First-principles data

strontium lanthanum nickel oxide (SrLaNi3O7) (#8) by PBE+U -> cell volume 691.2 Å³, number of atoms in the cell 48
zirconium titanium silver silicide (ZrTiAg2Si4) (#99) by PET-OMAD-S (machine-learned potential) -> cell volume 125.3 Å³, number of formula units Z 1
InAlB2N4 (Pm) by DFT (PBEsol) -> cell volume (8 atoms) 71.79 Å³
SnGeSe2 (Pmmm) by DFT (r2SCAN) -> cell volume 99.20 Å³, number of formula units Z 1, volume per atom 24.80 Å³